1. ordered Mg0.75Cd0.25O [Pm-3m]: PET-OMat-S (machine-learned potential) unit cell volume 87.88 Å³, number of atoms in the cell 8
2. Mg3HfZr5N3 [Cm]: DFT (PBEsol) volume of the conventional unit cell (Z = 2) 419.2 Å³, volume per atom 17.47 Å³
3. Al2La2Ca [Cmmm]: vdW-DF-C09 unit-cell volume 304.7 Å³, number of atoms in the cell 10
4. ReTi2B2 [P4/mbm]: DFT (PBEsol) unit cell volume (10 atoms) 109.2 Å³
5. MoSn2 [Fddd]: PET-OMat-S (machine-learned potential) unit cell volume 1016 Å³, number of formula units Z 16, volume per atom 21.16 Å³
6. Ge [P43212]: r2SCAN meta-GGA cell volume 250.8 Å³, number of atoms in the cell 12
7. HfMg5 [P2/m]: r2SCAN meta-GGA unit cell volume (6 atoms) 131.4 Å³, volume per atom 21.91 Å³
8. ordered Sr2AsBr0.5I0.5 [R-3m]: r2SCAN meta-GGA unit cell volume (hexagonal axes, 24 atoms) 832.5 Å³
9. KPd2Si2 [I4/mmm]: r2SCAN meta-GGA unit cell volume (10 atoms) 187.6 Å³
10. double perovskite TaErBa2O6: r2SCAN meta-GGA unit-cell volume (Z = 4) 600.6 Å³
11. Ti2TaC3 [P-3m1]: WC unit cell volume 62.01 Å³, number of atoms in the cell 6
12. Al3CuPt4 [Pbam]: DFT (PBE) unit-cell volume 234.1 Å³, number of atoms in the cell 16
13. NiV [Pm-3m]: r²SCAN+rVV10 volume of the conventional unit cell 24.63 Å³, number of formula units Z 1, volume per atom 12.32 Å³
14. Pt12IrRh3 [P4/mmm]: r2SCAN meta-GGA volume of the unit cell 238.9 Å³, number of formula units Z 1
15. Y3Pd2Zn4 [C2/m]: DFT (PBEsol) unit cell volume 343.7 Å³, number of atoms in the cell 18, volume per atom 19.09 Å³
16. PbCdTl2S4 [P42/mcm]: SevenNet-0 (machine-learned potential) unit cell volume (16 atoms) 416.3 Å³
17. PdK2SSe [Cm]: MACE-MPA-0+D3(BJ) (machine-learned potential) unit-cell volume (Z = 8) 990.9 Å³
18. ordered NaMg0.5Cd0.5 [P63/mmc]: vdW-DF-cx cell volume V 218.1 Å³, number of atoms in the cell 8, volume per atom 27.26 Å³
19. PbNa2I4 [Cmmm]: r²SCAN+rVV10 conventional cell volume 523.3 Å³, number of formula units Z 2
20. alpha-PbO [P4/nmm]: DFT-LDA unit cell volume 75.67 Å³, number of formula units Z 2
21. Al7CuW2Ta [Cm]: DFT (PBE) unit cell volume (22 atoms) 334.6 Å³
22. Al4Pt2Ti [R-3m]: PET-OMat-S (machine-learned potential) conventional cell volume (hexagonal axes) 336.1 Å³, number of formula units Z 3
23. CrMo2Nb3C2N4 [Cm]: MACE-MPA-0 (machine-learned potential) unit cell volume 251.8 Å³, number of formula units Z 2, volume per atom 10.49 Å³
24. BaCu2S2 [I4/mmm]: DFT (PBEsol) unit-cell volume (10 atoms) 182.9 Å³, volume per atom 18.29 Å³
25. Li2CuAlAs2 [Ibam]: r²SCAN+rVV10 unit cell volume 397.4 Å³, number of formula units Z 4, volume per atom 16.56 Å³
26. RhRu2Fe [I-4m2]: DFT (PBEsol) (remark: not the ground state) unit-cell volume 102.7 Å³, number of formula units Z 2
27. Hf2CN [Pmmn]: DFT (PBE) volume of the unit cell 96.99 Å³, number of formula units Z 2, volume per atom 12.12 Å³
28. L11 CoPt: SevenNet-l3i5 (machine-learned potential) conventional cell volume (hexagonal axes) 82.10 Å³, number of atoms in the cell 6, volume per atom 13.68 Å³
29. Pb2O3 [Pnma]: HSE06 hybrid DFT volume of the conventional unit cell 296.2 Å³, number of formula units Z 4, volume per atom 14.81 Å³
30. ZnNiBa6 [P-31c]: r2SCAN meta-GGA unit-cell volume 830.5 Å³, number of formula units Z 2
31. Li2InPTe [P4/mmm]: DFT (PBEsol) conventional cell volume (5 atoms) 106.0 Å³, volume per atom 21.20 Å³
32. Sc3AsN [Cmcm]: r2SCAN meta-GGA cell volume 329.0 Å³, number of atoms in the cell 20, volume per atom 16.45 Å³